{"formula": "Sn3GeO8", "sg": "Immm", "case": "electrons", "xc": "PBEsol on HSE06 bands", "drift mobility μd at T = 300 K [cm2/V·s]": 370, "density-of-states-weighted mobility at 300 K [cm2/V·s]": 42, "D(300 K) [cm²/s]": 9.6, "transport lifetime τtr at 300 K [fs]": 50, "acoustic phonon contribution to resistivity (to the nearest 5%)": 0.00, "conductivity effective mass m*c at T = 300 K [m_0]": 0.24}
{"formula": "rutile magnesium difluoride", "case": "CB electrons", "xc": "PBEsol on HSE06 bands", "drift mobility μd at T = 300 K [cm2/V·s]": 52, "density-of-states-weighted mobility at 300 K [cm2/V·s]": 20, "D(300 K) [cm²/s]": 1.3, "transport lifetime τtr at 300 K [fs]": 16, "acoustic phonon contribution to resistivity (to the nearest 5%)": 5, "conductivity effective mass m*c at T = 300 K [m_0]": 0.54}
{"formula": "ordered GeSe0.5S0.5", "sg": "P21/m, monoclinic", "case": "CB electrons", "xc": "PBEsol on HSE06 bands + SOC", "drift mobility μd at T = 300 K [cm2/V·s]": 44, "density-of-states-weighted mobility at 300 K [cm2/V·s]": 140, "D(300 K) [cm²/s]": 1.1, "transport lifetime τtr at 300 K [fs]": 12, "acoustic phonon contribution to resistivity (to the nearest 5%)": 10, "conductivity effective mass m*c at T = 300 K [m_0]": 0.48}
{"formula": "ordered Mg0.25Cd0.75Te", "sg": "P-43m, cubic", "case": "positive charge carriers (holes)", "xc": "PBEsol on HSE06 bands + SOC", "drift mobility μd at T = 300 K [cm2/V·s]": 75, "density-of-states-weighted mobility at 300 K [cm2/V·s]": 69, "D(300 K) [cm²/s]": 1.9, "transport lifetime τtr at 300 K [fs]": 26, "acoustic phonon contribution to resistivity (to the nearest 5%)": 10, "conductivity effective mass m*c at T = 300 K [m_0]": 0.62}
{"formula": "delafossite CuLaO2", "sg": "R-3m, rhombohedral", "case": "CB electrons", "xc": "PBEsol on HSE06 bands", "remark": "Along at least one direction, the mobility isn't converged; The power factor isn't converged with the carriers' mesh of wavevectors", "drift mobility μd at T = 300 K [cm2/V·s]": 33, "density-of-states-weighted mobility at 300 K [cm2/V·s]": 73, "D(300 K) [cm²/s]": 0.85, "transport lifetime τtr at 300 K [fs]": 13, "conductivity effective mass m*c at T = 300 K [m_0]": 0.71, "total density-of-states effective mass at 300 K [m_0]": 1.7}
{"formula": "2H-CuYO2", "case": "CB electrons", "xc": "PBEsol on HSE06 bands", "drift mobility μa along a at T = 300 K [cm2/V·s]": 40, "300 K charge-carrier drift mobility parallel to the c-axis [cm2/V·s]": 29}